Computed values

formula; symmetry; case; theory; remark; result
C26H32N4O8Zn; P-1; electrons; HSE06+SOC; -; "S (300 K, doping 1e+18 cm⁻³) -683 uV/K; S (300 K, doping 1e+19 cm⁻³) -485 uV/K; S (300 K, doping 1e+20 cm⁻³) -286 uV/K; S (300 K, doping 1e+21 cm⁻³) -96 uV/K"
α-Sn2P2O7; P21/c; electrons; r²SCAN+SOC; -; "S (300 K, doping 1e+18 cm⁻³) -536 uV/K; S (300 K, doping 1e+19 cm⁻³) -340 uV/K; S (300 K, doping 1e+20 cm⁻³) -159 uV/K; S (300 K, doping 1e+21 cm⁻³) -51 uV/K"
topaz-type Al₂GeO₄F₂; -; electron transport; r²SCAN+SOC; -; "S (300 K, doping 1e+18 cm⁻³) -392 uV/K; S (300 K, doping 1e+19 cm⁻³) -203 uV/K; S (300 K, doping 1e+20 cm⁻³) -63 uV/K"
SrMg₂Ga₂N₄; Cm, monoclinic; p-type carriers; r²SCAN+SOC; -; "S (300 K, doping 1e+18 cm⁻³) 713 uV/K; S (300 K, doping 1e+19 cm⁻³) 515 uV/K; S (300 K, doping 1e+20 cm⁻³) 324 uV/K; S (300 K, doping 1e+21 cm⁻³) 154 uV/K"
InSbSe₂; R3̄m, rhombohedral; electron transport; r²SCAN+SOC; The undoped crystal's own electrons and holes change the coefficient by 10 μV/K or more up to 10²⁰ per cm³ at 300 K, up to 10²⁰ at 600 K and up to 10²⁰ at 900 K, and the second set's often at heavier doping and lower temperature too. Those values, of which some even have their sign reversed, hang on the overlap, and on giving electrons and holes the same relaxation time. r2SCAN can close a real gap. HSE06 gives these bands no gap; "S (300 K, doping 1e+18 cm⁻³) 2 uV/K; S (300 K, doping 1e+19 cm⁻³) -6 uV/K; S (300 K, doping 1e+20 cm⁻³) -48 uV/K; S (300 K, doping 1e+21 cm⁻³) -34 uV/K"
C₈H₆CdClN₃O₃S; P2₁, monoclinic; electron transport; HSE06+SOC; The electrons are so heavy that they may hop rather than move in bands, which the calculation assumes; "S (300 K, doping 1e+18 cm⁻³) -762 uV/K; S (300 K, doping 1e+19 cm⁻³) -563 uV/K; S (300 K, doping 1e+20 cm⁻³) -364 uV/K; S (300 K, doping 1e+21 cm⁻³) -159 uV/K"
matlockite-type BaHCl; -; electron transport; HSE06+SOC; -; "S (300 K, doping 1e+18 cm⁻³) -418 uV/K; S (300 K, doping 1e+19 cm⁻³) -226 uV/K; S (300 K, doping 1e+20 cm⁻³) -75 uV/K"
Ba₂PbUO₆; Fm3̄m, cubic; electron transport; r²SCAN+SOC; "The undoped crystal's own electrons and holes change the coefficient by 10 μV/K or more up to 10¹⁹ per cm³ at 600 K and up to 10²⁰ at 900 K, and the second set's often at heavier doping and lower temperature too. Those values, of which some even have their sign reversed, hang on the gap, and on giving electrons and holes the same relaxation time. r2SCAN usually makes a gap too narrow. HSE06 gives these bands a gap of 2.46 eV; The electrons are so heavy that they may hop rather than move in bands, which the calculation assumes"; "S (300 K, doping 1e+18 cm⁻³) -804 uV/K; S (300 K, doping 1e+19 cm⁻³) -606 uV/K; S (300 K, doping 1e+20 cm⁻³) -407 uV/K; S (300 K, doping 1e+21 cm⁻³) -201 uV/K"
Ba₂Cu₂TeSF₂; P4mm, tetragonal; p-type carriers; r²SCAN+SOC; -; "S (300 K, doping 1e+18 cm⁻³) 523 uV/K; S (300 K, doping 1e+19 cm⁻³) 326 uV/K; S (300 K, doping 1e+20 cm⁻³) 140 uV/K; S (300 K, doping 1e+21 cm⁻³) 58 uV/K"
monoclinic ErNbO₄; -; p-type carriers; hybrid DFT (HSE06); -; "S (300 K, doping 1e+18 cm⁻³) 617 uV/K; S (300 K, doping 1e+19 cm⁻³) 419 uV/K; S (300 K, doping 1e+20 cm⁻³) 230 uV/K; S (300 K, doping 1e+21 cm⁻³) 96 uV/K"
Sr₂CaSnSe₄; P2/m, monoclinic; p-type carriers; HSE06+SOC; -; "S (300 K, doping 1e+18 cm⁻³) 468 uV/K; S (300 K, doping 1e+19 cm⁻³) 277 uV/K; S (300 K, doping 1e+20 cm⁻³) 134 uV/K; S (300 K, doping 1e+21 cm⁻³) 66 uV/K"
CaMg₂CrN₄; Pmn2₁, orthorhombic; electron transport; HSE06+SOC; -; "S (300 K, doping 1e+18 cm⁻³) -715 uV/K; S (300 K, doping 1e+19 cm⁻³) -517 uV/K; S (300 K, doping 1e+20 cm⁻³) -320 uV/K; S (300 K, doping 1e+21 cm⁻³) -131 uV/K"
TlInS2; R-3m; holes; r²SCAN+SOC; The undoped crystal's own electrons and holes change the coefficient by 10 μV/K or more up to 10¹⁸ per cm³ at 900 K, and the second set's often at heavier doping and lower temperature too. Those values hang on the gap, and on giving electrons and holes the same relaxation time. r2SCAN usually makes a gap too narrow. HSE06 gives these bands a gap of 1.21 eV; "S (300 K, doping 1e+18 cm⁻³) 464 uV/K; S (300 K, doping 1e+19 cm⁻³) 268 uV/K; S (300 K, doping 1e+20 cm⁻³) 96 uV/K; S (300 K, doping 1e+21 cm⁻³) 24 uV/K"
hexagonal CsCdBr₃; -; p-type carriers; HSE06+SOC; -; "S (300 K, doping 1e+18 cm⁻³) 540 uV/K; S (300 K, doping 1e+19 cm⁻³) 347 uV/K; S (300 K, doping 1e+20 cm⁻³) 193 uV/K; S (300 K, doping 1e+21 cm⁻³) 86 uV/K"
BaB₂O₄; R3̄c, rhombohedral; electron transport; r²SCAN+SOC; -; "S (300 K, doping 1e+18 cm⁻³) -429 uV/K; S (300 K, doping 1e+19 cm⁻³) -237 uV/K; S (300 K, doping 1e+20 cm⁻³) -85 uV/K"
Ga₂AlN₃; Imm2, orthorhombic; electron transport; r²SCAN+SOC; -; "S (300 K, doping 1e+18 cm⁻³) -306 uV/K; S (300 K, doping 1e+19 cm⁻³) -130 uV/K; S (300 K, doping 1e+20 cm⁻³) -34 uV/K"
C₁₀H₁₀LiNO₃; C2, monoclinic; p-type carriers; HSE06+SOC; The holes are so heavy that they may hop rather than move in bands, which the calculation assumes; "S (300 K, doping 1e+18 cm⁻³) 663 uV/K; S (300 K, doping 1e+19 cm⁻³) 465 uV/K; S (300 K, doping 1e+20 cm⁻³) 269 uV/K; S (300 K, doping 1e+21 cm⁻³) 81 uV/K"
YIn3S6; P21/m; electrons; r²SCAN+SOC; -; "S (300 K, doping 1e+18 cm⁻³) -311 uV/K; S (300 K, doping 1e+19 cm⁻³) -149 uV/K; S (300 K, doping 1e+20 cm⁻³) -84 uV/K; S (300 K, doping 1e+21 cm⁻³) -12 uV/K"
MgSn2O5; Cmcm; holes; r²SCAN+SOC; -; "S (300 K, doping 1e+18 cm⁻³) 702 uV/K; S (300 K, doping 1e+19 cm⁻³) 504 uV/K; S (300 K, doping 1e+20 cm⁻³) 307 uV/K; S (300 K, doping 1e+21 cm⁻³) 124 uV/K"
Ca₂CrN₃; P1̄, triclinic; p-type carriers; r²SCAN+SOC; The undoped crystal's own electrons and holes change the coefficient by 10 μV/K or more up to 10¹⁹ per cm³ at 900 K, and the second set's often at heavier doping and lower temperature too. Those values, of which some even have their sign reversed, hang on the gap, and on giving electrons and holes the same relaxation time. r2SCAN usually makes a gap too narrow. HSE06 gives these bands a gap of 2.04 eV; "S (300 K, doping 1e+18 cm⁻³) 687 uV/K; S (300 K, doping 1e+19 cm⁻³) 489 uV/K; S (300 K, doping 1e+20 cm⁻³) 297 uV/K; S (300 K, doping 1e+21 cm⁻³) 132 uV/K"
W₂MoSe₄S₂; P3m1, trigonal; electron transport; HSE06+SOC; -; "S (300 K, doping 1e+18 cm⁻³) -444 uV/K; S (300 K, doping 1e+19 cm⁻³) -249 uV/K; S (300 K, doping 1e+20 cm⁻³) -72 uV/K"
LaGaTiO5; C2/c; holes; r²SCAN+SOC; -; "S (300 K, doping 1e+18 cm⁻³) 694 uV/K; S (300 K, doping 1e+19 cm⁻³) 496 uV/K; S (300 K, doping 1e+20 cm⁻³) 302 uV/K; S (300 K, doping 1e+21 cm⁻³) 132 uV/K"
Ag₂Mo₃Te₃O₁₆; C2, monoclinic; electron transport; HSE06+SOC; -; "S (300 K, doping 1e+18 cm⁻³) -599 uV/K; S (300 K, doping 1e+19 cm⁻³) -401 uV/K; S (300 K, doping 1e+20 cm⁻³) -208 uV/K; S (300 K, doping 1e+21 cm⁻³) -44 uV/K"
MgGe₂O₅; P1̄, triclinic; electron transport; HSE06+SOC; -; "S (300 K, doping 1e+18 cm⁻³) -354 uV/K; S (300 K, doping 1e+19 cm⁻³) -169 uV/K; S (300 K, doping 1e+20 cm⁻³) -48 uV/K"
kyanite (Al2SiO5); P-1; holes; HSE06+SOC; -; "S (300 K, doping 1e+18 cm⁻³) 676 uV/K; S (300 K, doping 1e+19 cm⁻³) 478 uV/K; S (300 K, doping 1e+20 cm⁻³) 282 uV/K; S (300 K, doping 1e+21 cm⁻³) 104 uV/K"
AgPb2Br5; C2/c; electrons; r²SCAN+SOC; -; "S (300 K, doping 1e+18 cm⁻³) -645 uV/K; S (300 K, doping 1e+19 cm⁻³) -446 uV/K; S (300 K, doping 1e+20 cm⁻³) -249 uV/K; S (300 K, doping 1e+21 cm⁻³) -69 uV/K"
α-AgGaO₂; R3̄m, rhombohedral; p-type carriers; HSE06+SOC; -; "S (300 K, doping 1e+18 cm⁻³) 694 uV/K; S (300 K, doping 1e+19 cm⁻³) 496 uV/K; S (300 K, doping 1e+20 cm⁻³) 301 uV/K; S (300 K, doping 1e+21 cm⁻³) 126 uV/K"
Th₃N₄; R3̄m, rhombohedral; electron transport; r²SCAN+SOC; -; "S (300 K, doping 1e+18 cm⁻³) -638 uV/K; S (300 K, doping 1e+19 cm⁻³) -440 uV/K; S (300 K, doping 1e+20 cm⁻³) -246 uV/K; S (300 K, doping 1e+21 cm⁻³) -81 uV/K"
Zn₂HfO₄; C2/m, monoclinic; p-type carriers; r²SCAN+SOC; -; "S (300 K, doping 1e+18 cm⁻³) 564 uV/K; S (300 K, doping 1e+19 cm⁻³) 370 uV/K; S (300 K, doping 1e+20 cm⁻³) 204 uV/K; S (300 K, doping 1e+21 cm⁻³) 112 uV/K"
antifluorite Na₂O; -; electron transport; HSE06+SOC; -; "S (300 K, doping 1e+18 cm⁻³) -368 uV/K; S (300 K, doping 1e+19 cm⁻³) -181 uV/K; S (300 K, doping 1e+20 cm⁻³) -53 uV/K"
KMgAsO₄·6H₂O; Pmn2₁, orthorhombic; p-type carriers; HSE06+SOC; The holes are so heavy that they may hop rather than move in bands, which the calculation assumes; "S (300 K, doping 1e+18 cm⁻³) 826 uV/K; S (300 K, doping 1e+19 cm⁻³) 628 uV/K; S (300 K, doping 1e+20 cm⁻³) 430 uV/K; S (300 K, doping 1e+21 cm⁻³) 234 uV/K"
InSiS₃; P3̄1m, trigonal; p-type carriers; r²SCAN+SOC; -; "S (300 K, doping 1e+18 cm⁻³) 632 uV/K; S (300 K, doping 1e+19 cm⁻³) 434 uV/K; S (300 K, doping 1e+20 cm⁻³) 238 uV/K; S (300 K, doping 1e+21 cm⁻³) 71 uV/K"